Simulation summary

HfO2 [Pca21] ((100) plane strained biaxially by -2%) was studied in r2SCAN, where its maximum distance from Hf to its first-shell neighbors equals 2.219 Å and its lattice strain Δd/d_0 of the (100) planes equals 1.350 %.